Computed values

With PBE, we obtain for Hg2Mg (space group I4/mmm) a unit cell volume (6 atoms) of 136.6 Å³.
With r²SCAN, we obtain for Pt5Fe4 (space group I4/mmm) a unit cell volume (Z = 2) of 255.8 Å³ and a volume per atom of 14.21 Å³.
With r2SCAN+D4, we obtain for C14H4S12 (space group P21) a unit cell volume of 959.5 Å³ and a number of formula units Z of 2.
Calculations on NiY2B10 (space group Pbam) with r²SCAN yield a unit cell volume of 253.5 Å³ and a number of atoms in the cell of 26.
Calculations on Sn2V3Ti3 (space group R32) with r²SCAN yield a unit cell volume (hexagonal axes, Z = 3) of 405.8 Å³ and a volume per atom of 16.91 Å³.
With r2SCAN+rVV10, we obtain for Pu2BiRb3Te6 (space group C2/m) a unit cell volume of 925.4 Å³ and a number of formula units Z of 2.
With r²SCAN, we obtain for VSiO4 (space group I41/amd) a unit cell volume (24 atoms) of 229.0 Å³.
With PBEsol, we obtain for SbInO3 (space group Cm) (remark: doubtful: it relaxed to a cell whose proportions differ from the given one's by over 8%) a unit cell volume of 157.0 Å³ and a number of atoms in the cell of 10.
With PBEsol, we obtain for CrV3 (space group Fm-3m) a unit cell volume (16 atoms) of 198.4 Å³.
With optB88-vdW, we obtain for LaYSbBi (space group R3m) a unit cell volume (hexagonal axes) of 402.5 Å³ and a number of formula units Z of 3.
With r²SCAN, we obtain for Cr2WV (space group P-3m1) a unit cell volume (Z = 12) of 667.2 Å³.
With PBEsol, we obtain for CoAs2 (cobalt diarsenide) (space group Pnnm) a unit cell volume of 90.54 Å³ and a number of formula units Z of 2.
Calculations on Ir2Hf2Ca (space group Fmmm) with HSE06 yield a unit cell volume of 440.3 Å³ and a number of atoms in the cell of 20.
Calculations on Cd3HgS2Se2 (space group R-3m) with MACE-MPA-0 (machine-learned potential) yield a unit cell volume (hexagonal axes) of 541.0 Å³ and a number of formula units Z of 3.
With r²SCAN, we obtain for YTm2HoN4 (space group P2/m) a unit cell volume (Z = 1) of 112.6 Å³.
Calculations on vacancy-ordered double perovskite cesium titanium(IV) chloride with PBEsol yield a unit cell volume of 1055 Å³, a number of atoms in the cell of 36 and a volume per atom of 29.30 Å³.
Calculations on TiFe (space group Pm-3m) with r²SCAN yield a unit cell volume (Z = 1) of 25.36 Å³.
With PBEsol, we obtain for Al3PNSb (space group P3m1) a unit cell volume of 227.5 Å³ and a number of atoms in the cell of 12.
With r²SCAN, we obtain for AgPd2H2 (space group I4/mmm) a unit cell volume (Z = 2) of 107.7 Å³.
Calculations on Hg2AsBr (space group R3m) with PBE+D3(BJ) yield a unit cell volume (hexagonal axes, Z = 3) of 381.7 Å³ and a volume per atom of 31.81 Å³.
Calculations on NiPt5Ge4 (space group Amm2) with r²SCAN yield a unit cell volume of 313.9 Å³, a number of formula units Z of 2 and a volume per atom of 15.69 Å³.
Calculations on VMnCuO4 (space group Imma) with r2SCAN+U yield a unit cell volume (Z = 4) of 296.5 Å³.
With LDA, we obtain for Nb2Ba2O7 (space group C2/m) a unit cell volume (22 atoms) of 428.5 Å³ and a volume per atom of 19.48 Å³.
Calculations on PtRhRuV (space group Pmmm) with r²SCAN yield a unit cell volume (Z = 1) of 55.01 Å³.
Calculations on C3H5N5O3Zn (space group Cc) with r2SCAN+rVV10 yield a unit cell volume (68 atoms) of 638.5 Å³.
Calculations on InZnZr (space group P63/mmc) with LDA yield a unit cell volume (Z = 2) of 109.3 Å³.
Calculations on SnGe7 (space group R3m) with MACE-MPA-0 (machine-learned potential) yield a unit cell volume (hexagonal axes) of 594.2 Å³ and a number of atoms in the cell of 24.
Calculations on Ta2SrLi2O7 (space group I4/mmm) with PET-OMAD-S+D3(BJ) (machine-learned potential) yield a unit cell volume of 272.9 Å³ and a number of formula units Z of 2.
Calculations on Rh3Ta4 (space group P6/mmm) with MS-PBEl yield a unit cell volume (Z = 1) of 112.3 Å³.
With MACE-MPA-0+D3(BJ) (machine-learned potential), we obtain for Ca2OI2 (space group Cmmm) a unit cell volume (10 atoms) of 258.2 Å³.
Calculations on RbGeON (space group Pca21) with r²SCAN yield a unit cell volume (Z = 4) of 259.2 Å³.
With r²SCAN, we obtain for Y2AsBi (space group P4/nmm) a unit cell volume of 257.8 Å³, a number of atoms in the cell of 8 and a volume per atom of 32.23 Å³.